DFT results

Crystal; Space group; Functional; Remark; Result
boric oxide-II; -; r2SCAN; signs depend on the cell's orientation; "electronic part of the linear electro-optic coefficient r13 0.34 pm/V; electronic part of the linear electro-optic coefficient r33 -0.47 pm/V; electronic part of the linear electro-optic coefficient r51 0.34 pm/V; electronic part of the linear electro-optic coefficient r23 0.30 pm/V; electronic part of the linear electro-optic coefficient r42 0.29 pm/V"
BaGa2As2O7; R32; r2SCAN; signs depend on the cell's orientation; "electronic part of the linear electro-optic coefficient r11 0.90 pm/V; electronic part of the linear electro-optic coefficient r41 0.00 pm/V"
AgZn2GaTe4; I-42m; r²SCAN and r²SCAN+rVV10; signs depend on the cell's orientation; "electronic part of the linear electro-optic coefficient r41 5.00 pm/V; electronic part of the linear electro-optic coefficient r63 5.00 pm/V"
CdAl4As4S; R3m; r2SCAN; signs depend on the cell's orientation; "electronic part of the linear electro-optic coefficient r33 2.11 pm/V; electronic part of the linear electro-optic coefficient r22 -1.38 pm/V; electronic part of the linear electro-optic coefficient r51 -1.04 pm/V; electronic part of the linear electro-optic coefficient r13 -1.05 pm/V"